DFT results

We ran an optimally tuned hybrid (PBE-based, with a spin-orbit correction) on BaH2S4 (space group P21, #4) and found that its computed optimally tuned hybrid-functional separation between the lowest direct gap and the fundamental gap is 0.00 eV.
We ran HSE06 hybrid DFT on C34H22N4O8 (space group P-1, #2) and found that its computed electronic band gap is 3.45 eV.
When Ti5In6 (space group Immm) is calculated with r2SCAN meta-GGA, the shear elastic modulus is 41.3 GPa, the Young's modulus (Y) is 106 GPa, the Poisson's coefficient ν is 0.29, the density is 6.98 g/cm^3 and the bulk modulus is 84.4 GPa.
When the orthorhombic yttrium monosilicide (010)/zinc-blende boron nitride (110) interface is calculated with r2SCAN+rVV10, the shortest film–substrate distance is 2.33 Å and the interface dipole Δ is -1.89 eV.
We ran r2SCAN+rVV10 on Zn2Au2Sr3Sb4 (space group P-3m1, #164) and found that its reflectance (λ = 450 nm) is 46 %, its reflectance (λ = 550 nm) is 52 %, its reflectance (λ = 633 nm) is 47 % and its reflectance (λ = 650 nm) is 45 %.
When cubic antiperovskite Li3OBr is calculated with r2SCAN meta-GGA, the energy above hull (E_hull) is 40 meV/atom, the atomization energy per atom is 3.63 eV atom⁻¹ and the density is 3.14 g/cm^3.
When RuMoVNb (space group F-43m, #216) is calculated with r2SCAN meta-GGA, the plasma energy ħω_p is 3.45 eV, the √⟨v_F²⟩ is 4.31 ×10⁵ m/s and the ρ·λ is 19.8 ×10⁻¹⁶ Ω m².
When Sn2AgYS4 (space group P2/m, #10) is calculated with r2SCAN+SOC, the band gap E_g including spin-orbit coupling (r2SCAN) is 0.74 eV.